Calculated properties

With r2SCAN+rVV10, we obtain for EuAgSb [P63/mmc] a shortest Ag–Sb distance of 2.74 Å and a shortest Eu–Ag distance of 3.41 Å.
Calculations on Sr2Pt4Sn3Si [P-4m2] with DFT (r2SCAN) yield a shortest Pt–Si distance of 2.59 Å, a shortest Pt–Sn distance of 2.59 Å and a shortest Sr–Sn distance of 3.46 Å.
Calculations on orthorhombic K3TbGe3O10H2 [Pnma, no. 62] with DFT (r2SCAN) yield a shortest O–H distance of 1.00 Å, a shortest Ge–O distance of 1.71 Å, a shortest Tb–O distance of 2.22 Å and a shortest K–O distance of 2.69 Å.
With r2SCAN+rVV10, we obtain for triclinic C26H20MnN10O4S2 [P-1, no. 2] a shortest O–H distance of 0.98 Å, a shortest C–H distance of 1.08 Å, a shortest C–N distance of 1.18 Å, a shortest C–O distance of 1.35 Å, a nearest-neighbour spacing d(C–C) of 1.38 Å and a shortest C–S distance of 1.61 Å.
Calculations on triclinic CH8N4O4S [P-1, no. 2] with r2SCAN+rVV10 yield a shortest H–N distance of 1.01 Å, a shortest C–N distance of 1.32 Å and a shortest O–S distance of 1.47 Å.
Calculations on monoclinic AgNpO5Se [P21/c, no. 14] with r2SCAN+U yield a shortest Se–O distance of 1.70 Å, a shortest Np–O distance of 1.85 Å and a shortest Ag–O distance of 2.31 Å.
Calculations on tetragonal Ru2RaAs2 [I4/mmm, no. 139] with DFT (r2SCAN) yield a shortest Ru–As distance of 2.42 Å and a shortest Ra–As distance of 3.55 Å.
Calculations on triclinic C15H9NO4S [P-1, no. 2] with r2SCAN+rVV10 yield a shortest C–S distance of 1.74 Å.
Calculations on tetragonal CuNiMg4 [P4/mcc, no. 124] with DFT (r2SCAN) yield a nearest-neighbour spacing d(Cu–Cu) of 2.62 Å, a shortest Mg–Ni distance of 2.62 Å and a nearest-neighbour spacing d(Ni–Ni) of 2.62 Å.
With r2SCAN+rVV10, we obtain for trigonal Tc2CaO8 [P-3m1, no. 164] a shortest Tc–O distance of 1.69 Å and a shortest Ca–O distance of 2.33 Å.
With DFT (r2SCAN), we obtain for tetragonal Ga3La2Ca [P4/mmm, no. 123] a shortest Ca–Ga distance of 3.14 Å and a shortest La–Ga distance of 3.28 Å.
With r2SCAN+U+rVV10, we obtain for KLiFeBr4 [I-4] a shortest Fe–Br distance of 2.48 Å, a shortest Li–Br distance of 2.49 Å and a shortest K–Br distance of 3.21 Å.